Within HSE06 hybrid DFT, Li2ZrS3 (C2/m) is found to have a calculated electronic band gap of 2.3 eV.

tetragonal MgRh4Zn2In (P4/mmm) was studied in r2SCAN meta-GGA, where its imaginary part of the interband dielectric function at 3 eV equals 10 and its imaginary part of the interband dielectric function at 5 eV equals 4.6.

RbKCo2Br8 (P1) was studied in HSE06 hybrid DFT, where its calculated electronic band gap equals 2.1 eV.

Sb2Po2S (R-3m) was studied in r²SCAN+rVV10, where its density ρ equals 7.41 g cm⁻³, its decomposition energy (negative if stable) equals 8 meV atom⁻¹, its cohesive energy Ec equals 2.83 eV atom⁻¹ and its electronic density of states at the Fermi level N(EF) equals 0.00 per eV per atom.